DFT-r2SCAN predicts that SrCdPb in C2/m, No. 12 has a conventional cell volume of 370.4 Å³ and a number of atoms in the cell of 12.